Computed values

compound & symmetry & method & energy above hull (E_hull) [meV per atom] & atomization energy per atom [eV atom⁻¹] & volumetric mass density [g/cm3] & formation energy per atom including spin-orbit coupling [eV atom⁻¹] \\
\hline
Tl2NpF6 & Cmcm & r²SCAN & 0.0 & 4.64 & 8.05 & -3.063 \\